compound & space group & method & remark & result \\
\hline
In4Al3As6Sb & R3m & r2SCAN & - & unit cell volume (hexagonal axes, Z = 3) 1130 Å³; volume per atom 26.91 Å³ \\
MoI2 & Cmce & PBE & it relaxed far from the starting structure & cell volume V (Z = 24) 2896 Å³; volume per atom 40.22 Å³ \\
InAl2As3 & P3m1 & revPBE+D3(BJ) & - & volume of the unit cell (Z = 1) 147.5 Å³ \\
O & P3121 & r²SCAN+D4 & - & volume of the unit cell (3 atoms) 37.89 Å³ \\
Bi2TeSe6 & C2 & r²SCAN+rVV10 & - & cell volume V 4068 Å³; number of formula units Z 16 \\
La5Si2O12 & C2/m & HSE06 & - & volume of the unit cell 541.8 Å³; number of atoms in the cell 38; volume per atom 14.26 Å³ \\
Tl2Cu2SiSe4 & Ibam & HSE06 & - & unit-cell volume 877.3 Å³; number of formula units Z 4 \\
Pr2NiO3F2 & Cccm & r²SCAN+U & - & unit cell volume 415.7 Å³; number of atoms in the cell 32; volume per atom 12.99 Å³ \\
PbIn2S4 & Pnma & r2SCAN & - & volume of the unit cell 632.5 Å³; number of formula units Z 4 \\
RhTa2Se5 & Cmcm & PBE & - & unit cell volume (32 atoms) 799.4 Å³ \\
CrS2 & P-3m1 & r²SCAN+rVV10 & - & unit cell volume 51.70 Å³; number of atoms in the cell 3 \\
Bi8Zr3Ti5O28 & P1 & r²SCANh & - & conventional cell volume (44 atoms) 600.6 Å³ \\
Sr2AuP & Fm-3m & rMS-RPBEl & - & cell volume V (Z = 4) 439.1 Å³ \\
Ta3W & Immm & SevenNet-0 (machine-learned potential) & - & unit-cell volume (8 atoms) 141.2 Å³; volume per atom 17.66 Å³ \\
Co2VSi3 & P-4m2 & PET-OMat-S (machine-learned potential) & - & volume of the unit cell (6 atoms) 78.67 Å³ \\
TiZrO4 & I-4m2 & vdW-DF2 & - & volume of the unit cell 165.0 Å³; number of formula units Z 2 \\
HfTi2N3 & I4/mmm & PET-MAD-S 1.6 (machine-learned potential) & - & unit cell volume 124.6 Å³; number of atoms in the cell 12; volume per atom 10.38 Å³ \\
C & Fd-3m & r²SCAN-L & - & volume of the unit cell (8 atoms) 45.50 Å³; volume per atom 5.688 Å³ \\
MgCd2ZnSe4 & I-4 & PBE & - & conventional cell volume 443.2 Å³; number of formula units Z 2; volume per atom 27.70 Å³ \\
Sb8O11 & Cm & r²SCAN+rVV10 & - & unit cell volume (114 atoms) 2049 Å³; volume per atom 17.97 Å³ \\
Cu2PdSe4 & Imma & r2SCAN & - & cell volume 554.4 Å³; number of formula units Z 4 \\
Zr2Ti2CuAg & Pm & PBEsol & - & conventional cell volume (6 atoms) 106.1 Å³ \\
NaNbOH3 & P-1 & PET-MAD-S 1.6 (machine-learned potential) & - & unit cell volume 137.8 Å³; number of atoms in the cell 12 \\
Pb4SSe3 & P4/mmm & PBEsol & - & cell volume V 222.0 Å³; number of formula units Z 1 \\
CsKMgSe2 & I-4m2 & PBEsol & - & unit cell volume 339.3 Å³; number of atoms in the cell 10; volume per atom 33.93 Å³ \\
BaYAgS3 & Cmcm & r2SCAN & - & unit-cell volume (24 atoms) 586.8 Å³; volume per atom 24.45 Å³ \\
C14H11O4Rb & C2/c & r²SCAN+rVV10 & - & conventional cell volume 1237 Å³; number of atoms in the cell 120 \\
ScSiBi4 & P21/m & r²SCAN+rVV10 & - & unit cell volume (Z = 2) 331.1 Å³ \\
CeRhIn5 & P4/mmm & r2SCAN & - & unit cell volume (Z = 1) 165.3 Å³; volume per atom 23.62 Å³ \\
In2AlP3 & I-4m2 & SevenNet-0 (machine-learned potential) & - & unit-cell volume (12 atoms) 292.2 Å³; volume per atom 24.35 Å³ \\
Al2AsN & P-4m2 & SevenNet-l3i5 (machine-learned potential) & doubtful: it relaxed to a cell whose proportions differ from the given one's by over 8% & unit cell volume (Z = 1) 63.63 Å³ \\
Sr2CuAgAl4Si2 & C2 & r²SCAN+D3(BJ)-ATM & - & unit cell volume (Z = 2) 395.8 Å³ \\